Calculated properties

BeZn₄Se₄Te (R3m, no. 160) was studied in MACE-MPA-0+D3(BJ) (machine-learned potential), where its formation energy from the elements equals -0.62 eV per atom. In₂TiF₆ (P3̄m1, no. 164) (+2.4% [11̄00] uniaxial strain) was studied in r²SCAN, where its E(ε) − E(0) equals -0.380 meV atom⁻¹ and its uniaxial stress (+ tensile, − compressive) equals -0.191 GPa. C₁₉H₁₆N₂O₂S (P1̄, no. 2) was studied in r2SCAN+rVV10, where its average Bader volume of C equals 9.8 Å3, its average Bader volume of H equals 6.5 Å3, its average Bader volume of O equals 15.5 Å3, its average Bader volume of N equals 13.1 Å3 and its average Bader volume of S equals 26.1 Å3. MgCd₂HgSe₄ (I4̄2m, no. 121) ((001) in-plane biaxial strain of +2.4%, no out-of-plane cell relaxation) was studied in r²SCAN, where its lowest optical phonon frequency at Γ (imaginary shown as negative) equals 37.39 cm-1.